r2SCAN with HSE06 band edges run on Sr6Sc2Al4O15 (space group C2), interstitial H, in the growth that favours it most finished: defect formation enthalpy with the Fermi energy at midgap = 0.80 eV